DFT results

At the r²SCAN+U shifted to the HSE06 gap level, MnCdTl2F6 in Fm-3m shows an energy at which direct absorption first reaches 10 per micrometre of 4.77 eV, an absorption coefficient at 589 nm from direct transitions of 0.00 per μm and an ideal solar cell efficiency for a 0.5 μm thick absorber with direct absorption only of 0.1 %. At the r²SCAN shifted to the HSE06 gap level, γ-Ge3N4 in Fd-3m shows an energy at which direct absorption first reaches 10 per micrometre of 4.85 eV, an absorption coefficient at 589 nm from direct transitions of 0.00 per μm and an ideal solar cell efficiency for a 0.5 μm thick absorber with direct absorption only of 0.2 %. According to r²SCAN shifted to the HSE06 gap, ErHO in F-43m has an energy at which direct absorption first reaches 10 per micrometre of 5.57 eV, an absorption coefficient at 589 nm from direct transitions of 0.00 per μm and an ideal solar cell efficiency for a 0.5 μm thick absorber with direct absorption only of 0.0 %. At the r²SCAN shifted to the HSE06 gap level, cubic spinel Zn2GeO4 in Fd-3m shows an energy at which direct absorption first reaches 10 per micrometre of 4.85 eV, an absorption coefficient at 589 nm from direct transitions of 0.00 per μm and an ideal solar cell efficiency for a 0.5 μm thick absorber with direct absorption only of 0.1 %. At the r²SCAN shifted to the HSE06 gap level, Ti4CdCu3O12 in Im-3 shows an energy at which direct absorption first reaches 10 per micrometre of 3.60 eV, an absorption coefficient at 589 nm from direct transitions of 0.00 per μm and an ideal solar cell efficiency for a 0.5 μm thick absorber with direct absorption only of 1.4 %. According to r²SCAN shifted to the HSE06 gap, KTl2GaF6 in Fm-3m has an energy at which direct absorption first reaches 10 per micrometre of 6.04 eV, an absorption coefficient at 589 nm from direct transitions of 0.00 per μm and an ideal solar cell efficiency for a 0.5 μm thick absorber with direct absorption only of 0.0 %. At the r²SCAN shifted to the HSE06 gap level, Ga5Nd3O12 in Ia-3d shows an energy at which direct absorption first reaches 10 per micrometre of 6.18 eV, an absorption coefficient at 589 nm from direct transitions of 0.00 per μm and an ideal solar cell efficiency for a 0.5 μm thick absorber with direct absorption only of 0.0 %. At the r²SCAN+rVV10 shifted to the HSE06 gap level, BaK6I8 in Fm-3m shows an energy at which direct absorption first reaches 10 per micrometre of 5.56 eV, an absorption coefficient at 589 nm from direct transitions of 0.00 per μm and an ideal solar cell efficiency for a 0.5 μm thick absorber with direct absorption only of 0.0 %.